First-principles data

Compound & Symmetry & Case & Theory & Result \\
\hline
tetragonal Hf3Nb5Ru4 & I4/mmm, No. 139 & +2% strain applied along the [001] axis & v2-sregTM & density of states within about 0.4 eV of the Fermi level 0.755 states/eV per atom \\
orthorhombic ScInN2 & Pmmn, No. 59 & at 2 gigapascals & DFT-r2SCAN & volume 12.0 Å³/atom \\